First-principles data

Zr$_3$Ni$_2$Zn$_3$ [P$\bar{6}$2m] by r2SCAN => absorption of a small sphere in water (400 to 700 nm) 15 μm²/μm³, absorption of a small sphere in water (700 to 1350 nm) 4.5 μm²/μm³
MgHfCu$_2$ [Fm$\bar{3}$m] by r2SCAN => absorption of a small sphere in water (400 to 700 nm) 22 μm²/μm³, absorption of a small sphere in water (700 to 1350 nm) 5.7 μm²/μm³
ScMo2B2 [P4/mbm] by r2SCAN => absorption of a small sphere in water (400 to 700 nm) 9.4 μm²/μm³, absorption of a small sphere in water (700 to 1350 nm) 4.1 μm²/μm³
TaNb2W [F-43m] by r2SCAN => absorption of a small sphere in water (400 to 700 nm) 13 μm²/μm³, absorption of a small sphere in water (700 to 1350 nm) 5.0 μm²/μm³
ZrCuIn2 [P4/mmm] by r2SCAN => absorption of a small sphere in water (400 to 700 nm) 12 μm²/μm³, absorption of a small sphere in water (700 to 1350 nm) 7.0 μm²/μm³
Sr4InGe3 [Pmm2] by r2SCAN => absorption of a small sphere in water (400 to 700 nm) 12 μm²/μm³, absorption of a small sphere in water (700 to 1350 nm) 6.2 μm²/μm³
CaPdP [I4$_1$md] by r2SCAN => absorption of a small sphere in water (400 to 700 nm) 22 μm²/μm³, absorption of a small sphere in water (700 to 1350 nm) 12 μm²/μm³
Hf$_3$Zr$_4$Co$_2$ [C2/m] by r2SCAN => absorption of a small sphere in water (400 to 700 nm) 14 μm²/μm³, absorption of a small sphere in water (700 to 1350 nm) 4.9 μm²/μm³
Pd$_6$Al$_5$ [Immm] by r2SCAN => absorption of a small sphere in water (400 to 700 nm) 32 μm²/μm³, absorption of a small sphere in water (700 to 1350 nm) 3.6 μm²/μm³
Fe2RuGa [P4/mmm] by r2SCAN => absorption of a small sphere in water (400 to 700 nm) 15 μm²/μm³, absorption of a small sphere in water (700 to 1350 nm) 4.1 μm²/μm³
Li$_2$PdH$_2$ [I4/mmm] by r2SCAN => absorption of a small sphere in water (400 to 700 nm) 42 μm²/μm³, absorption of a small sphere in water (700 to 1350 nm) 3.3 μm²/μm³
NbPt$_6$Cu$_5$ [Cmmm] by r2SCAN => absorption of a small sphere in water (400 to 700 nm) 11 μm²/μm³, absorption of a small sphere in water (700 to 1350 nm) 3.9 μm²/μm³